Simulation summary

Task: estimate the r2SCAN+rVV10 with HSE06 band edges result for trigonal Se (10-10) covered by cubic TiN (100) (remark: this method failed a lab check: a barrier's change between two metals on one substrate).
Answer: electron barrier 0.670 eV and hole barrier 0.905 eV

Task: estimate the r2SCAN+rVV10 with HSE06 band edges result for cubic SnF3 (100) covered by tetragonal Ni3P (100) (remark: this method failed a lab check: a barrier's change between two metals on one substrate).
Answer: electron barrier 1.17 eV and hole barrier 2.80 eV

Task: estimate the r2SCAN+rVV10 with HSE06 band edges result for the ML arsenene/PdTe2 interface (remark: this method failed a lab check: a barrier's change between two contacts, against spectra).
Answer: electron barrier 0.98 eV and hole barrier 1.125 eV

Q: What does r2SCAN+rVV10 with HSE06 band edges give for Fm-3m Pt(100) on I4/mmm Ba2ZrO4(001) (remark: this method failed a lab check: a barrier's change between two metals on one substrate)?
A: The electron barrier is 1.70 eV and the hole barrier is 2.91 eV.

Task: estimate the r2SCAN with HSE06 band edges result for Mo5Si3 on GaN(10-10) (remark: this method failed its lab check).
Answer: electron barrier 0.98 eV and hole barrier 2.17 eV

Task: estimate the r2SCAN+rVV10 with HSE06 band edges result for tetragonal CuGaS2 (101) covered by hexagonal VB2 (10-11) (remark: this method failed a lab check: a barrier's change between two metals on one substrate).
Answer: electron barrier 1.18 eV and hole barrier 1.01 eV

Task: estimate the r2SCAN with HSE06 band edges result for the IrSi/Si (111) metal-semiconductor junction, with interfacial F (remark: this method failed its lab check).
Answer: electron barrier 0.77 eV and hole barrier 0.35 eV

Task: estimate the r2SCAN meta-GGA result for H interstitial at the Ti5Si3(10-11)/Si(001) interface (1.69×10¹⁴ cm⁻²) (remark: an idealized interface; this method failed its lab check).
Answer: electron barrier 0.10 eV and hole barrier 0.68 eV

Task: estimate the r2SCAN+rVV10 with HSE06 band edges result for TiO2 (100) [P4_2/mnm] covered by tetragonal CrO2 (100) (remark: this method failed a lab check: a barrier's change between two metals on one substrate).
Answer: electron barrier 2.26 eV and hole barrier 1.11 eV

Q: What does r2SCAN+rVV10 with HSE06 band edges give for Pm-3m ErMg(110) on Cc Cu2GeS3(010) (remark: this method failed a lab check: a barrier's change between two metals on one substrate; 4f levels left out)?
A: The electron barrier is 0.244 eV and the hole barrier is 0.986 eV.

Task: estimate the r2SCAN with HSE06 band edges result for the LaPd3/Ge (111) metal-semiconductor junction (remark: this method failed its lab check).
Answer: electron barrier 0.60 eV and hole barrier 0.05 eV

Q: What does r2SCAN+rVV10 with HSE06 band edges give for cubic Ge (100) covered by rhombohedral Pd20Te7 (01-12) (remark: this method failed a lab check: a barrier's change between two metals on one substrate)?
A: The electron barrier is 0.66 eV and the hole barrier is 0.01 eV.